Simulation summary

compound & symmetry & system & theory & remark & result \\
\hline
In8Ga3AlAs12 & I-4 & - & HSE06 & - & calculated band gap including spin-orbit coupling 0.60 eV; mass density 5.37 g cm⁻³; decomposition energy (negative if stable) 10 meV atom⁻¹ \\
In3Se4 & - & isolated sheet & SCAN+rVV10 & - & average DOS within approximately ±0.4 eV of the Fermi level 0.174 states/eV per atom \\
C12H20Si2 & C222_1 & - & HSE06 & - & calculated energy band gap 6.0 eV \\
ReP2O7 & P-1 & - & r2SCAN & - & nearest-neighbour bond length d(P–O) 1.51 Å; nearest-neighbour bond length d(Re–O) 2.00 Å \\
Er5Pd2In4 & Pbam & - & r2SCAN & - & incompressibility 76 GPa \\
ZnBeTe2 & Pmn2_1 & - & r2SCAN and r2SCAN+rVV10 & signs depend on the cell's orientation & linear electrooptic coefficient r33 (electronic only) -2.44 pm/V; linear electrooptic coefficient r23 (electronic only) 0.75 pm/V; linear electrooptic coefficient r13 (electronic only) 0.72 pm/V; linear electrooptic coefficient r42 (electronic only) 0.76 pm/V; linear electrooptic coefficient r51 (electronic only) 0.71 pm/V \\
Nb4Cr2Ga3C3 & C2/c & - & r2SCAN & - & D(EF) 0.31 per eV per atom \\
Rb2Se2O7 & C2/c & - & r2SCAN & - & volume per atom 18 A^3/atom \\
Au2In2Sb & P-3m1 & -2% equibiaxial strain in (0001) & r2SCAN & - & a-axis lattice constant 4.371 Å; c lattice constant 7.216 Å; mass density 10.37 g cm⁻³; mean NN distance 2.800 Å; shortest Au–X distance (X in the first shell) 2.765 Å; longest Au–neighbour distance in the first coordination sphere 3.067 Å \\
SrMg4Zn & Pmma & - & r2SCAN & - & stiffness coefficient c44 31.8 GPa; stiffness coefficient c55 17.5 GPa; stiffness coefficient c66 42.5 GPa \\
LiTl3Mn2Cl9 & P-3m1 & - & HSE06 & - & calculated energy band gap 0.0 eV \\
M'-yttrium tantalate & P2/c & Zr_Y & r2SCAN with HSE06 band edges & - & zero-phonon line (ZPL) for hole capture at q = 0 4.77 eV; reorganization energy for hole capture by the q = 0 defect 0.82 eV; avg. phonon energy (h⁺ capture at q = 0) 80 meV; S (Huang–Rhys, lower bound) for h⁺ capture at q = 0 10.2; classical hole capture barrier from the configuration coordinate diagram (initial charge 0) 4.78 eV; emission peak energy for radiative hole capture in charge state 0 3.95 eV \\